DFT results

[r2SCAN] orthorhombic Cs2Pd3Se4 [Fmmm]: shear modulus = 9 GPa, Young's modulus = 24 GPa
[r2SCAN] Mn3Ni [I4/mmm]: shear modulus = 59.7 GPa, Young's modulus = 152 GPa, Poisson ratio = 0.27, density = 6.95 g/cm³, hydrostatic bulk modulus = 110 GPa, universal anisotropy index = 2.6
[r2SCAN] hexagonal ScZrInN [P6_3mc]: shear modulus = 87 GPa, Young's modulus = 211 GPa
[r²SCAN+U] cubic Ba2CuTaO6 [Fm-3m]: shear modulus = 87 GPa, Young's modulus = 218 GPa
[r2SCAN] monoclinic LaMoBO6 [P2_1]: shear modulus = 37.3 GPa, Young's modulus = 99.6 GPa, Poisson ratio = 0.34, density = 4.90 g/cm³, hydrostatic bulk modulus = 99.8 GPa, universal anisotropy index = 0.74
[r2SCAN] tetragonal NdBi2O4Br [P4/mmm]: shear modulus = 37.3 GPa, Young's modulus = 95.0 GPa, Poisson ratio = 0.27, density = 8.06 g/cm³, hydrostatic bulk modulus = 63.0 GPa, universal anisotropy index = 1.7
[r2SCAN] orthorhombic Fe5Ir3 [Cmmm]: shear modulus = 114 GPa, Young's modulus = 295 GPa
[r2SCAN] LaYCu2O4 [P-3m1]: shear modulus = 29.0 GPa, Young's modulus = 80.3 GPa, Poisson ratio = 0.38, density = 5.20 g/cm³, hydrostatic bulk modulus = 114 GPa, universal anisotropy index = 3.5